First-principles data

When tetragonal Ga<sub>4</sub>SbAsBi<sub>2</sub> in I-4, tetragonal is calculated with HSE06 hybrid DFT, the unit cell volume is 459.7 Å³, the number of formula units Z is 2 and the volume per atom is 28.73 Å³.
We ran RPBE on kesterite-type copper zinc germanium selenide and found that its unit cell volume is 375.7 Å³, its number of formula units Z is 2 and its volume per atom is 23.48 Å³.
When kappa-Fe3AlC in Pm-3m is calculated with DFT (PBEsol) (remark: doubtful), the conventional cell volume (Z = 1) is 50.32 Å³.
When tetragonal ordered MnCoPdGa<sub>0.5</sub>Al<sub>0.5</sub> in P-4m2, tetragonal is calculated with PET-OMat-S (machine-learned potential), the unit-cell volume (8 atoms) is 106.5 Å³.
When tetragonal intermetallic Ni<sub>4</sub>CuGa<sub>3</sub> in P4/mmm, tetragonal is calculated with r2SCAN meta-GGA, the volume of the unit cell (Z = 1) is 93.12 Å³.
We ran MACE-MPA-0 (machine-learned potential) on orthorhombic hafnium diarsenide (HfAs<sub>2</sub>) in Pnma, orthorhombic and found that its volume of the unit cell is 226.0 Å³ and its number of formula units Z is 4.
When cubic intermetallic TiVRu<sub>2</sub> in Fm-3m, cubic is calculated with DFT (PBE), the volume of the unit cell (16 atoms) is 225.1 Å³ and the volume per atom is 14.07 Å³.
When Hf2ZrSiO8 in I-4m2 is calculated with DFT (PBE), the volume of the unit cell is 294.1 Å³, the number of formula units Z is 2 and the volume per atom is 12.25 Å³.
We ran MACE-MPA-0 (machine-learned potential) on monoclinic ZrHgS<sub>2</sub> (zirconium mercury sulfide) in C2/c, monoclinic (remark: doubtful) and found that its conventional cell volume is 437.4 Å³, its number of atoms in the cell is 16 and its volume per atom is 27.34 Å³.
We ran DFT (PBE) on wurtzite zinc selenide in P6<sub>3</sub>mc, hexagonal and found that its volume of the unit cell is 94.00 Å³ and its number of formula units Z is 2.
When triclinic C<sub>6</sub>H<sub>8</sub>I<sub>4</sub>Hg<sub>2</sub>N<sub>2</sub> in P-1, triclinic is calculated with r2SCAN+D4, the unit cell volume (Z = 1) is 395.2 Å³.
We ran revPBE on tetragonal WSiC<sub>2</sub> in P-4m2, tetragonal and found that its volume of the unit cell is 48.02 Å³, its number of atoms in the cell is 4 and its volume per atom is 12.00 Å³.
We ran r2SCAN+D4 on monoclinic TaS<sub>2</sub>Cl<sub>2</sub> in C2/m, monoclinic and found that its conventional cell volume is 437.8 Å³ and its number of atoms in the cell is 20.
When w-boron nitride in P6<sub>3</sub>mc, hexagonal is calculated with r2SCAN+D4, the conventional cell volume (4 atoms) is 23.45 Å³.
We ran HSE06 hybrid DFT on monoclinic Cs<sub>2</sub>Li<sub>2</sub>SeS in P2<sub>1</sub>/m, monoclinic and found that its unit cell volume is 382.4 Å³ and its number of formula units Z is 2.
When LiC in Immm is calculated with DFT (PBEsol), the unit-cell volume (Z = 4) is 91.03 Å³ and the volume per atom is 11.38 Å³.
We ran SOGGA on HfAlGe in Cmcm and found that its cell volume V is 207.1 Å³, its number of formula units Z is 4 and its volume per atom is 17.26 Å³.
When rhombohedral ordered Sn<sub>0.2</sub>Si<sub>0.8</sub> in R-3m, rhombohedral is calculated with GFN1-xTB (tight binding), the cell volume (hexagonal axes) is 710.6 Å³, the number of atoms in the cell is 30 and the volume per atom is 23.69 Å³.
When monoclinic Li2ZrO3 in C2/c is calculated with DFT (PBE), the cell volume is 249.0 Å³, the number of atoms in the cell is 24 and the volume per atom is 10.38 Å³.
We ran MACE-MPA-0 (machine-learned potential) on Cs2MoNaF6 in Fm-3m and found that its volume of the unit cell is 749.1 Å³ and its number of atoms in the cell is 40.
When tetragonal Cu<sub>3</sub>Sc<sub>2</sub>AlSiSe<sub>8</sub> in P-4, tetragonal is calculated with DFT (PBEsol), the cell volume V (Z = 1) is 350.2 Å³ and the volume per atom is 23.34 Å³.
We ran DFT (PBE) on GaAlAsSb in P3m1 and found that its volume of the conventional unit cell (4 atoms) is 106.7 Å³.
When trigonal intermetallic PtCu<sub>2</sub> in P-3m1, trigonal is calculated with DFT (PBEsol), the cell volume is 38.51 Å³ and the number of formula units Z is 1.
When Ca3SbP in C2/m is calculated with r2SCAN+rVV10, the unit cell volume is 558.8 Å³ and the number of atoms in the cell is 20.
We ran vdW-DF-cx on rhombohedral Na<sub>3</sub>PdC<sub>2</sub> (sodium palladium carbide) in R-3m, rhombohedral and found that its cell volume (hexagonal axes) is 349.6 Å³ and its number of formula units Z is 3.
We ran rVV10 on MoO3-II in P21/m and found that its unit cell volume is 103.3 Å³ and its number of atoms in the cell is 8.
When tetragonal Ir<sub>2</sub>Ni<sub>4</sub>In<sub>2</sub>C (iridium nickel indium carbide) in P4/mmm, tetragonal is calculated with DFT-LDA, the volume of the unit cell (Z = 1) is 111.3 Å³.
We ran RPBE on RbCl in Pm-3m and found that its volume of the conventional unit cell is 72.50 Å³ and its number of formula units Z is 1.
We ran MACE-MPA-0 (machine-learned potential) on hexagonal SrIr<sub>3</sub>B<sub>2</sub> (strontium iridium boride) in P6/mmm, hexagonal and found that its cell volume V (Z = 1) is 83.20 Å³ and its volume per atom is 13.87 Å³.
When hexagonal RbSnAs (rubidium tin arsenide) in P6<sub>3</sub>mc, hexagonal is calculated with optB86b-vdW, the cell volume V (6 atoms) is 201.1 Å³.
We ran r2SCAN+rVV10 on monoclinic Rb<sub>2</sub>Na<sub>2</sub>GeS<sub>4</sub> in C2/c, monoclinic and found that its unit-cell volume is 985.7 Å³, its number of atoms in the cell is 36 and its volume per atom is 27.38 Å³.
We ran r2SCAN meta-GGA on triclinic Fe<sub>2</sub>CrSe<sub>4</sub> (iron chromium selenide) in P-1, triclinic and found that its cell volume V (7 atoms) is 137.8 Å³.